First-principles data

* Zr2ZnIn3 (space group Cmmm): r2SCAN ΔE_f -0.4 eV per atom